Simulation summary

r²SCAN predicts that ZrCoZn [Cmcm, orthorhombic] has a volume per atom of 15.2 Å³/atom.

r²SCAN+rVV10 gives a configurationally random alloy of PtS0.743Se1.257 [P-3m1, trigonal] a volume per atom of 20.4 Å³/atom.

r²SCAN predicts that Hf2Ga2Al3 [C2/m, monoclinic] has a volume per atom of 17.1 Å³/atom.

r²SCAN gives W3Mo4C5 [P-6m2, hexagonal] a volume per atom of 11.4 Å³/atom.